Computed values

Ti2ReIr (Fm-3m) | r²SCAN | ΔEf: -0.84 eV atom⁻¹
ThMnCoSn2 (I4/mmm) | r²SCAN | ΔEf: -0.30 eV atom⁻¹
P2BrCl7 (P21) | r²SCAN | ΔEf: -0.70 eV atom⁻¹
TiFe2BeP (P4/nmm), nonmagnetic calculation | r²SCAN+rVV10 | ΔEf: -0.42 eV atom⁻¹
LiZnGe (P63mc) | PBE+D3(BJ) | ΔEf: -0.22 eV atom⁻¹
NaTl(IO3)2 (R3) | r²SCAN | ΔEf: -0.74 eV atom⁻¹
TaVBe (Imma) | r²SCAN | ΔEf: -0.07 eV atom⁻¹
Zr5B6H4 (R-3m) | GGA-PBE | ΔEf: -0.83 eV atom⁻¹